Simulation summary

Within r²SCAN, LuCdIn (space group P-62m) is found to have a conventional cell volume of 214.1 Å³, a number of formula units Z of 3 and a volume per atom of 23.79 Å³.

marcasite-type RuSb2 (space group Pnnm) was studied in GGA-PBE, where its conventional cell volume (6 atoms) equals 131.1 Å³.

Within r²SCAN, RhPd2Pt9 (space group P4/mmm) is found to have a unit-cell volume (Z = 1) of 181.7 Å³ and a volume per atom of 15.14 Å³.

Hf3TiRh4Si4 (space group Pm) was studied in PET-OMat-S (machine-learned potential), where its unit cell volume (12 atoms) equals 186.6 Å³.

Within rVV10, CoCrS₂Br₂ (space group Pmm2) is found to have a conventional cell volume of 127.8 Å³ and a number of atoms in the cell of 6.

Within r2SCAN+U+rVV10, MgMnTi₂O₆ (space group R3) is found to have a cell volume V (hexagonal axes) of 314.7 Å³ and a number of atoms in the cell of 30.

InGaN₂ (space group Pmc2₁) was studied in MACE-MPA-0+D3(BJ) (machine-learned potential), where its volume of the unit cell (8 atoms) equals 107.2 Å³.

Sc3IrCu2Al3 (space group P-62m) was studied in MACE-MPA-0 (machine-learned potential), where its unit cell volume (Z = 1) equals 155.1 Å³.

BaLaAl₂Ge₂ (space group Pmm2) was studied in PET-MAD-S 1.6 (machine-learned potential), where its cell volume V (Z = 1) equals 155.0 Å³ and its volume per atom equals 25.83 Å³.

Within r2SCAN+rVV10, SiTe (space group C2) is found to have a unit cell volume (8 atoms) of 246.6 Å³.

Within SevenNet-l3i5 (machine-learned potential), CsNbO₃ (space group P4mm) is found to have a volume of the conventional unit cell (Z = 1) of 94.74 Å³.

AgI (space group F-43m) was studied in B3LYP, where its cell volume (Z = 4) equals 310.2 Å³ and its volume per atom equals 38.78 Å³.

Hf₃Pt₃Sb₄ (space group I-43d) was studied in r²SCAN, where its unit-cell volume (40 atoms) equals 831.2 Å³.

Within PET-MAD-S 1.6 (machine-learned potential), bcc Na is found to have a volume of the unit cell (2 atoms) of 75.27 Å³ and a volume per atom of 37.63 Å³.

SrZrF₆ (space group P2₁/m) was studied in r²SCAN, where its conventional cell volume equals 209.6 Å³, its number of formula units Z equals 2 and its volume per atom equals 13.10 Å³.

Within GGA-PBEsol, Ge₃SeTe₂ (space group Pmmn) is found to have a unit cell volume of 293.1 Å³, a number of formula units Z of 2 and a volume per atom of 24.42 Å³.